Computed values

When rhombohedral MgSnTe2 in R-3m, No. 166 is calculated with r2SCAN+SOC (remark: The undoped crystal's own electrons and holes change the coefficient by 10 μV/K or more up to 10¹⁹ per cm³ at 300 K, up to 10²⁰ at 600 K and up to 10²⁰ at 900 K, and the second set's often at heavier doping and lower temperature too. Those values, of which some even have their sign reversed, hang on the overlap, and on giving electrons and holes the same relaxation time. r2SCAN can close a real gap. HSE06 gives these bands no gap), the intrinsic conductivity normalised by the relaxation time τ at 300 K is 5.4 ×10¹⁸ per Ω m s, the intrinsic conductivity normalised by the relaxation time τ at 600 K is 8.3 ×10¹⁸ per Ω m s and the intrinsic conductivity normalised by the relaxation time τ at 900 K is 12 ×10¹⁸ per Ω m s.

When orthorhombic BaYAuSe3 in Cmcm, No. 63 is calculated with r2SCAN+SOC, the intrinsic conductivity normalised by the relaxation time τ at 900 K is 0.00058 ×10¹⁸ per Ω m s.

We ran r2SCAN+SOC on tetragonal La2Ag2O2TeSe in P4mm, No. 99 and found that its intrinsic conductivity normalised by the relaxation time τ at 900 K is 0.00045 ×10¹⁸ per Ω m s.

We ran r2SCAN+SOC on CaLaON in P4/mmm (remark: The undoped crystal's own electrons and holes change the coefficient by 10 μV/K or more up to 10¹⁹ per cm³ at 600 K and up to 10²⁰ at 900 K, and the second set's often at heavier doping and lower temperature too. Those values, of which some even have their sign reversed, hang on the gap, and on giving electrons and holes the same relaxation time. r2SCAN usually makes a gap too narrow. HSE06 gives these bands a gap of 0.90 eV) and found that its relaxation-time-normalized electrical conductivity of the undoped crystal parallel to the a axis at 300 K is 0.0068 ×10¹⁸ per Ω m s, its relaxation-time-normalized electrical conductivity of the undoped crystal parallel to the a axis at 600 K is 0.33 ×10¹⁸ per Ω m s, its relaxation-time-normalized electrical conductivity of the undoped crystal parallel to the a axis at 900 K is 1.6 ×10¹⁸ per Ω m s, its intrinsic σ/τ along c at 300 K is 0.0013 ×10¹⁸ per Ω m s, its intrinsic σ/τ along c at 600 K is 0.060 ×10¹⁸ per Ω m s and its intrinsic σ/τ along c at 900 K is 0.32 ×10¹⁸ per Ω m s.